Simulation summary

monoclinic C2H5FeN2O3S (space group C2/c, no. 15) / r2SCAN+rVV10 / electron mass (along c) 11 m_e / electron mass (along b) 22 m_e
trigonal AgAsF6 (space group P-31c, no. 163) / DFT (r2SCAN) / electron mass (in the ab plane) 0.64 m_e / electron mass (along c) 0.59 m_e
monoclinic Mn2O(BO3) (space group P21/c, no. 14) / r2SCAN+U / electron mass (at 6° from the normal to the ab plane) 6.8 m_e / electron mass (at 6° from a) 16 m_e / electron mass (along b) 35 m_e
monoclinic LiGaAs2O7 (space group C2, no. 5) / DFT (r2SCAN) / electron mass (at 21° from c) 0.36 m_e / electron mass (at 21° from the normal to the bc plane) 0.41 m_e / electron mass (along b) 0.42 m_e
monoclinic C11H18N4S3 (space group P21, no. 4) / r2SCAN+rVV10 / electron mass (at 4° from a) 1.8 m_e / electron mass (along b) 5.7 m_e / electron mass (at 4° from the normal to the ab plane) 7.0 m_e
orthorhombic RbMgScF6 (space group Imma, no. 74) / DFT (r2SCAN) / electron mass (along b) 1.8 m_e / electron mass (along a) 3.3 m_e / electron mass (along c) 4.1 m_e
monoclinic GeOSe (space group C2, no. 5) / r2SCAN+rVV10 / electron mass (at 6° from c) 0.30 m_e / electron mass (at 6° from the normal to the bc plane) 0.74 m_e / electron mass (along b) 1.2 m_e
monoclinic CaLaO2(O2) (space group Cm, no. 8) / DFT (r2SCAN) / electron mass (at 17° from a) 2.1 m_e / electron mass (at 17° from the normal to the ab plane) 2.8 m_e / electron mass (along b) 5.5 m_e
orthorhombic Cs2NiRh2Se4 (space group Fmmm, no. 69) / r2SCAN+rVV10 / electron mass (along a) 2.2 m_e / electron mass (along b) 4.7 m_e / electron mass (along c) 43 m_e
rhombohedral CsAcSeS (space group R3m, no. 160) / r2SCAN+rVV10 / electron mass (in the ab plane) 0.53 m_e / electron mass (along c) 0.76 m_e
orthorhombic KSnBr3 (space group Cmcm, no. 63) / r2SCAN+rVV10 / electron mass (along a) 0.35 m_e / electron mass (along c) 0.45 m_e / electron mass (along b) 1.8 m_e
kieserite (MgSO4·H2O) / DFT (r2SCAN) / electron mass (at 7° from a) 0.48 m_e / electron mass (along b) 0.53 m_e / electron mass (at 7° from the normal to the ab plane) 0.54 m_e
C10H14O2 (space group P21/c) / r2SCAN+rVV10 / electron mass (at 19° from c) 1.4 m_e / electron mass (along b) 2.1 m_e / electron mass (at 19° from the normal to the bc plane) 5.1 m_e
K2Mg2SbAs (space group P4mm) / r2SCAN+rVV10 / electron mass (in the ab plane) 0.22 m_e / electron mass (along c) 0.23 m_e
monoclinic SnSe5 (space group C2/m, no. 12) / r2SCAN+rVV10 / electron mass (normal to the ab plane) 0.21 m_e / electron mass (along b) 0.38 m_e / electron mass (along a) 0.44 m_e
monoclinic Pb2PtBr8 (space group C2/m, no. 12) / r2SCAN+rVV10 / electron mass (along b) 0.57 m_e / electron mass (along c) 1.8 m_e
monoclinic Cs6Cr2O7 (space group P21/c, no. 14) / r2SCAN+U / electron mass (at 11° from a) 18 m_e / electron mass (at 11° from the normal to the ab plane) 46 m_e
monoclinic Fe2GaO4 (space group C2/c, no. 15) / r2SCAN+U / electron mass (along b) 6.8 m_e / electron mass (normal to the ab plane) 7.7 m_e
orthorhombic BaDy2MnO5 (space group Pnma, no. 62) / r2SCAN+U / electron mass (along c) 0.81 m_e / electron mass (along b) 1.1 m_e
triclinic C9H14N2O2 (space group P-1, no. 2) / r2SCAN+rVV10 / electron mass (at 2° from a) 5.8 m_e
monoclinic Rb2PaNp2Se6 (space group C2/m, no. 12) / r2SCAN+rVV10 / electron mass (at 2° from the normal to the bc plane) 1.7 m_e / electron mass (along b) 4.0 m_e / electron mass (at 2° from c) 4.1 m_e
double perovskite Sr2NiWO6 (space group I4/m, no. 87) / r2SCAN+U / electron mass (in the ab plane) 2.8 m_e / electron mass (along c) 3.8 m_e
monoclinic K2CePuO4 (space group P2/m, no. 10) / r2SCAN+U / electron mass (at 4° from a) 5.9 m_e / electron mass (along b) 8.6 m_e / electron mass (at 4° from the normal to the ab plane) 46 m_e
K2MnGeSe4 (space group I-42m) / r2SCAN+rVV10 / electron mass (in the ab plane) 0.67 m_e / electron mass (along c) 0.83 m_e